Computed values

| formula | symmetry | method | calculated gap of one spin [eV] |
|---|---|---|---|
| Ca2Cs3F9K | P-3m1, No. 164 | HSE06 | 9.03 |
| As2BaO8Sc | C2/m, No. 12 | HSE06 | 6.07 |
| Cu2InMnSe4 | I-42m, No. 121 | HSE06 | 2.11 |
| AgGa2S4 | P-42m | HSE06 | 3.11 |
| CrCs2Cu3F12 | R-3m, No. 166 | HSE06 | 4.69 |
| La2MgO40Ru9Sr18 | C2/m, No. 12 | HSE06 | 1.43 |
| Ba2O4Rh | I41/acd, No. 142 | HSE06 | 1.07 |
| CuNi5S8 | F-43m, No. 216 | HSE06 | 1.60 |
| Ba3Hf2O9Y | P-3m1, No. 164 | HSE06 | 5.91 |
| Rb6ThF12 | R-3 | HSE06 | 8.32 |